Zr8O3N (space group C2/m) was studied in r2SCAN, where its net spin moment equals 0.00 μB/atom.